Simulation summary

At the PBEsol with spin-orbit coupling in second variation level, As1 K1 O5 Tc1 (C2/c, No. 15) shows a K (MAE per unit volume, PBEsol) of 2.28 MJ/m³, a magnetic anisotropy energy per magnetic atom (PBEsol) of 1.511 meV and a μ_orb of the most magnetic atom (PBEsol) of -0.063 Bohr magnetons.